praseodymium nickel silicide Pr₃Ni₆Si₂ (Im3̄m, no. 229) / r²SCAN / mean Bader basin volume (Pr): 20.1 Å³ / mean Bader basin volume (Ni): 13.8 Å³ / mean Bader basin volume (Si): 17.2 Å³
Rb2Zn(SO4)2·6H2O (P21/c) / r²SCAN / mean Bader basin volume (Rb): 27.0 Å³ / mean Bader basin volume (Zn): 8.9 Å³ / mean Bader basin volume (H): 1.7 Å³ / mean Bader basin volume (S): 3.6 Å³ / mean Bader basin volume (O): 17.6 Å³
lanthanum platinum germanide La₂Pt₅Ge (Cm, no. 8) / r²SCAN / mean Bader basin volume (La): 20.4 Å³ / mean Bader basin volume (Pt): 22.6 Å³ / mean Bader basin volume (Ge): 15.8 Å³
Ag-Au-Sn compound Ag₄Au₂Sn₃ (C2/m, no. 12) / r²SCAN / mean Bader basin volume (Ag): 19.1 Å³ / mean Bader basin volume (Au): 23.9 Å³ / mean Bader basin volume (Sn): 21.3 Å³
Ba3Zn10In (Immm) / r²SCAN / mean Bader basin volume (Ba): 25.9 Å³ / mean Bader basin volume (Zn): 20.9 Å³ / mean Bader basin volume (In): 27.2 Å³
AgGa2Al3 (C2/m) / r²SCAN / mean Bader basin volume (Ag): 20.3 Å³ / mean Bader basin volume (Ga): 19.4 Å³ / mean Bader basin volume (Al): 13.3 Å³
Mg-Cr-Al compound Mg₁₆CrAl₁₂ (R3m, no. 160) / r²SCAN / mean Bader basin volume (Mg): 8.0 Å³ / mean Bader basin volume (Cr): 21.8 Å³ / mean Bader basin volume (Al): 34.5 Å³
Mg-Pd-Au compound Mg₅Pd₆Au (Immm, no. 71) / r²SCAN / mean Bader basin volume (Mg): 5.5 Å³ / mean Bader basin volume (Pd): 23.3 Å³ / mean Bader basin volume (Au): 21.1 Å³
hafnium titanium telluride Hf₂TiTe₄ (C2/m, no. 12) / r2SCAN+rVV10 / mean Bader basin volume (Hf): 15.6 Å³ / mean Bader basin volume (Ti): 12.5 Å³ / mean Bader basin volume (Te): 34.4 Å³
Tl₂SnAs₂O₆ (P3̄m1, no. 164) / r2SCAN+rVV10 / mean Bader basin volume (Tl): 28.7 Å³ / mean Bader basin volume (Sn): 9.9 Å³ / mean Bader basin volume (As): 12.8 Å³ / mean Bader basin volume (O): 14.4 Å³
Ca-Rh-Al compound CaRh₂Al₉ (I4₁/amd, no. 141) / r²SCAN / mean Bader basin volume (Ca): 14.4 Å³ / mean Bader basin volume (Rh): 34.1 Å³ / mean Bader basin volume (Al): 12.9 Å³
CaYCuTeSe₂ (Cmcm, no. 63) / r2SCAN+rVV10 / mean Bader basin volume (Ca): 14.6 Å³ / mean Bader basin volume (Y): 15.2 Å³ / mean Bader basin volume (Cu): 14.9 Å³ / mean Bader basin volume (Te): 38.6 Å³ / mean Bader basin volume (Se): 34.0 Å³
Ca₂MgGeN (P4/mmm, no. 123) / r²SCAN / mean Bader basin volume (Ca): 13.7 Å³ / mean Bader basin volume (Mg): 7.0 Å³ / mean Bader basin volume (Ge): 43.6 Å³ / mean Bader basin volume (N): 20.8 Å³
CsTl2MoBr6 (P21/c) / r2SCAN+U+rVV10 / mean Bader basin volume (Cs): 39.4 Å³ / mean Bader basin volume (Tl): 32.8 Å³ / mean Bader basin volume (Mo): 15.4 Å³ / mean Bader basin volume (Br): 37.1 Å³
Sr-Rh-Bi compound SrRhBi (Pnma, no. 62) / r2SCAN+rVV10 / mean Bader basin volume (Sr): 18.9 Å³ / mean Bader basin volume (Rh): 25.7 Å³ / mean Bader basin volume (Bi): 29.6 Å³
Hf2As (Pnma) / r²SCAN / mean Bader basin volume (Hf): 17.5 Å³ / mean Bader basin volume (As): 22.8 Å³
LaAsS (Pnma, no. 62) / r²SCAN / mean Bader basin volume (La): 20.7 Å³ / mean Bader basin volume (As): 25.1 Å³ / mean Bader basin volume (S): 27.1 Å³
scandium zinc aluminum silicide Sc₃ZnAl₃Si₂ (P6̄2m, no. 189) / r²SCAN / mean Bader basin volume (Sc): 11.6 Å³ / mean Bader basin volume (Zn): 23.9 Å³ / mean Bader basin volume (Al): 12.3 Å³ / mean Bader basin volume (Si): 29.3 Å³
potassium thallium lanthanum fluoride K₂TlLaF₈ (P2/m, no. 10) / r²SCAN / mean Bader basin volume (K): 18.2 Å³ / mean Bader basin volume (Tl): 14.8 Å³ / mean Bader basin volume (La): 18.1 Å³ / mean Bader basin volume (F): 14.8 Å³
gadolinium bismuth vanadium oxide GdBiV₂O₈ (I4̄m2, no. 119) / r²SCAN / mean Bader basin volume (Gd): 14.1 Å³ / mean Bader basin volume (Bi): 16.0 Å³ / mean Bader basin volume (V): 7.5 Å³ / mean Bader basin volume (O): 15.4 Å³
thallium gold tantalum sulfide Tl₂AuTaS₄ (Fddd, no. 70) / r2SCAN+rVV10 / mean Bader basin volume (Tl): 30.5 Å³ / mean Bader basin volume (Au): 24.0 Å³ / mean Bader basin volume (Ta): 13.4 Å³ / mean Bader basin volume (S): 28.1 Å³
Rb₂TaCl₄F₂ (C2/m, no. 12) / r2SCAN+rVV10 / mean Bader basin volume (Rb): 26.5 Å³ / mean Bader basin volume (Ta): 11.6 Å³ / mean Bader basin volume (Cl): 31.4 Å³ / mean Bader basin volume (F): 17.3 Å³
indium vanadium fluoride In₃V₂F₉ (R3̄c, no. 167) / r2SCAN+U / mean Bader basin volume (In): 28.3 Å³ / mean Bader basin volume (V): 7.9 Å³ / mean Bader basin volume (F): 14.9 Å³
Mg-In-Ga compound Mg₈InGa₂ (P1̄, no. 2) / r²SCAN / mean Bader basin volume (Mg): 11.5 Å³ / mean Bader basin volume (In): 47.4 Å³ / mean Bader basin volume (Ga): 45.8 Å³
Hf6FeAs2 (P-62m) / r²SCAN / mean Bader basin volume (Hf): 16.8 Å³ / mean Bader basin volume (Fe): 19.7 Å³ / mean Bader basin volume (As): 24.0 Å³
titanium manganese germanide Ti₃Mn₂Ge₃ (P6₃/mcm, no. 193) / r²SCAN / mean Bader basin volume (Ti): 12.3 Å³ / mean Bader basin volume (Mn): 11.9 Å³ / mean Bader basin volume (Ge): 20.3 Å³
ordered Mg₀.₅Zn₀.₅SiP₂ (I4̄, no. 82) / r²SCAN / mean Bader basin volume (Mg): 6.5 Å³ / mean Bader basin volume (Zn): 14.8 Å³ / mean Bader basin volume (Si): 8.8 Å³ / mean Bader basin volume (P): 30.1 Å³
Zr-Ni-Pt compound Zr₅Ni₂Pt (I4/mcm, no. 140) / r²SCAN / mean Bader basin volume (Zr): 16.3 Å³ / mean Bader basin volume (Ni): 19.4 Å³ / mean Bader basin volume (Pt): 29.8 Å³
Cs2KSb2Cl9 (P-3m1) / r2SCAN+rVV10 / mean Bader basin volume (Cs): 37.6 Å³ / mean Bader basin volume (K): 26.3 Å³ / mean Bader basin volume (Sb): 18.0 Å³ / mean Bader basin volume (Cl): 33.6 Å³
YPu3O8 (R-3m) / r2SCAN+U / mean Bader basin volume (Y): 12.1 Å³ / mean Bader basin volume (Pu): 14.8 Å³ / mean Bader basin volume (O): 12.3 Å³
CsOCN (Ima2) / r²SCAN / mean Bader basin volume (Cs): 36.6 Å³ / mean Bader basin volume (C): 7.5 Å³ / mean Bader basin volume (O): 19.2 Å³ / mean Bader basin volume (N): 22.1 Å³
high-pressure δ-V₂O₅ / r²SCAN / mean Bader basin volume (V): 6.5 Å³ / mean Bader basin volume (O): 11.7 Å³